Computed values

- AlB₆Ga₂Mg₃ (P3m1): r²SCAN formation enthalpy -0.1 eV atom⁻¹
- MgRuSb (P4/nmm): r²SCAN formation enthalpy -0.4 eV atom⁻¹